Ni2AlGa (P4/mmm) | PBEsol | unit cell volume: 47.12 Å³ | number of formula units Z: 1
Sc2TlC (P63/mmc) | r2SCAN | cell volume (8 atoms): 149.2 Å³
Fe2Ga2Si (C2/m) | r2SCAN (remark: doubtful: the cells may be in different spin or electronic states, so their differences needn't come from the stated change) | conventional cell volume: 129.2 Å³ | number of atoms in the cell: 10 | volume per atom: 12.92 Å³
YPb3 (Pm-3m) | PET-OMAD-S (machine-learned potential) | cell volume V: 111.2 Å³ | number of atoms in the cell: 4
CaPtO3 (P6322) | PBEsol | conventional cell volume: 135.7 Å³ | number of formula units Z: 2
LiScMo2O8 (P-3m1) | r2SCAN | volume of the conventional unit cell: 168.5 Å³ | number of atoms in the cell: 12
Nb2Co5ZnB2 (P4/mbm) | r2SCAN | unit cell volume: 219.0 Å³ | number of formula units Z: 2
InAl7N8 (Cm) | r2SCAN+rVV10 | volume of the conventional unit cell (32 atoms): 350.4 Å³
CaWON2 (Pmc21) | r2SCAN | unit cell volume (10 atoms): 128.4 Å³
Sc3InGa2N6 (P3m1) | r2SCAN+rVV10+SOC | unit cell volume (Z = 1): 130.1 Å³ | volume per atom: 10.84 Å³
Ti3ZrNb2N6 (P3m1) | r2SCAN | unit cell volume: 124.2 Å³ | number of formula units Z: 1
Al3N2As (Imm2) | PBEsol | conventional cell volume: 161.3 Å³ | number of formula units Z: 2
Sc8Sn (I4/mmm) | r2SCAN | cell volume: 436.1 Å³ | number of atoms in the cell: 18
As2S3 (P21/c) | HSE06+D3 | cell volume: 435.4 Å³ | number of formula units Z: 4
Ba2ZrTiO6 (Fm-3m) | LDA | unit cell volume: 528.2 Å³ | number of atoms in the cell: 40 | volume per atom: 13.21 Å³
TiNbS3Se (P3m1) | PBE+D3(BJ) | unit cell volume (Z = 1): 114.6 Å³ | volume per atom: 19.10 Å³
ScAl2Si (I4/mmm) | r2SCAN | conventional cell volume (8 atoms): 133.1 Å³ | volume per atom: 16.64 Å³
CuAg2P (I4/mmm) | r2SCAN+rVV10 | cell volume (Z = 2): 140.7 Å³
TiPt4S4Se6 (P3m1) | r2SCAN+D3(BJ) | cell volume V: 306.6 Å³ | number of formula units Z: 1
Dy4O5S (P-3m1) | r2SCAN | unit cell volume: 148.3 Å³ | number of atoms in the cell: 10
TaZrTe4 (P2/m) | PBE+D3(BJ) | volume of the conventional unit cell (Z = 1): 160.0 Å³
IrAl7 (Cmmm) | PBEsol | volume of the conventional unit cell: 241.5 Å³ | number of atoms in the cell: 16
RuNi3Si8 (Cmmm) | RPBE | volume of the unit cell (Z = 2): 340.1 Å³ | volume per atom: 14.17 Å³
antifluorite Mg2Ge (Fm-3m) | PBEsol | unit-cell volume: 257.6 Å³ | number of atoms in the cell: 12 | volume per atom: 21.46 Å³